Q: What does r²SCAN give for ScNbPt2Sn2 in Pmn21?
A: The maximum longitudinal piezoelectric coefficient e_33* is 0.19 C m⁻², the maximum longitudinal piezoelectric strain coefficient is 1.3 pC/N, the maximum piezoelectric strain constant in shear is 2.4 pC/N, the absolute hydrostatic piezoelectric constant d_h is 0.1 pC/N, the maximum longitudinal g coefficient is 6.5 mV m/N and the square of the maximum thickness-mode electromechanical coupling factor is 0.1 %.

Q: What does r2SCAN+U and HSE06 give for InGaCrF6 in C2?
A: The maximum longitudinal piezoelectric coefficient e_33* is 0.27 C m⁻², the maximum longitudinal piezoelectric strain coefficient is 7.9 pC/N, the maximum piezoelectric strain constant in shear is 14.6 pC/N, the absolute hydrostatic piezoelectric constant d_h is 8.3 pC/N, the maximum longitudinal g coefficient is 91.7 mV m/N and the square of the maximum thickness-mode electromechanical coupling factor is 1.8 %.

Q: What does r2SCAN+rVV10 and r2SCAN give for Ba4Ga4SnSe12 in P-42_1c?
A: The maximum longitudinal piezoelectric coefficient e_33* is 0.04 C m⁻², the maximum longitudinal piezoelectric strain coefficient is 0.7 pC/N, the maximum piezoelectric strain constant in shear is 7.8 pC/N, the absolute hydrostatic piezoelectric constant d_h is 0.0 pC/N, the maximum longitudinal g coefficient is 6.8 mV m/N and the square of the maximum thickness-mode electromechanical coupling factor is 0.0 %.

Q: What does r²SCAN give for Ag2CdSiSe2S2 in C2?
A: The maximum longitudinal piezoelectric coefficient e_33* is 0.32 C m⁻², the maximum longitudinal piezoelectric strain coefficient is 7.8 pC/N, the maximum piezoelectric strain constant in shear is 15.4 pC/N, the absolute hydrostatic piezoelectric constant d_h is 0.2 pC/N, the maximum longitudinal g coefficient is 88.3 mV m/N and the square of the maximum thickness-mode electromechanical coupling factor is 1.4 %.

Task: estimate the r²SCAN result for SrGeOSe2 in P2_12_12_1.
Answer: maximum longitudinal piezoelectric coefficient e_33* 0.14 C m⁻², maximum longitudinal piezoelectric strain coefficient 3.7 pC/N, maximum piezoelectric strain constant in shear 11.2 pC/N, absolute hydrostatic piezoelectric constant d_h 0.0 pC/N, maximum longitudinal g coefficient 40.8 mV m/N and square of the maximum thickness-mode electromechanical coupling factor 0.4 %

Q: What does r2SCAN+rVV10 and r2SCAN give for ordered Mg0.5Cd0.5Te in P-4m2?
A: The maximum longitudinal piezoelectric coefficient e_33* is 0.14 C m⁻², the maximum longitudinal piezoelectric strain coefficient is 3.8 pC/N, the maximum piezoelectric strain constant in shear is 7.1 pC/N, the absolute hydrostatic piezoelectric constant d_h is 0.0 pC/N, the maximum longitudinal g coefficient is 48.6 mV m/N and the square of the maximum thickness-mode electromechanical coupling factor is 0.4 %.

Q: What does r2SCAN+rVV10 and r2SCAN give for Zn2TeSe in P3m1?
A: The maximum longitudinal piezoelectric coefficient e_33* is 0.13 C m⁻², the maximum longitudinal piezoelectric strain coefficient is 2.6 pC/N, the maximum piezoelectric strain constant in shear is 5.2 pC/N, the absolute hydrostatic piezoelectric constant d_h is 0.0 pC/N, the maximum longitudinal g coefficient is 30.3 mV m/N and the square of the maximum thickness-mode electromechanical coupling factor is 0.2 %.

Q: What does r²SCAN give for PtGeTe in P213?
A: The maximum longitudinal piezoelectric coefficient e_33* is 0.13 C m⁻², the maximum longitudinal piezoelectric strain coefficient is 1.1 pC/N, the maximum piezoelectric strain constant in shear is 1.8 pC/N, the absolute hydrostatic piezoelectric constant d_h is 0.0 pC/N, the maximum longitudinal g coefficient is 3.7 mV m/N and the square of the maximum thickness-mode electromechanical coupling factor is 0.0 %.

Task: estimate the r2SCAN+rVV10 and r2SCAN result for ordered Mg0.5Cd0.5Te0.5Se0.5 in Cc.
Answer: maximum longitudinal piezoelectric coefficient e_33* 0.21 C m⁻², maximum longitudinal piezoelectric strain coefficient 5.2 pC/N, maximum piezoelectric strain constant in shear 9.0 pC/N, absolute hydrostatic piezoelectric constant d_h 0.4 pC/N, maximum longitudinal g coefficient 67.2 mV m/N and square of the maximum thickness-mode electromechanical coupling factor 0.8 %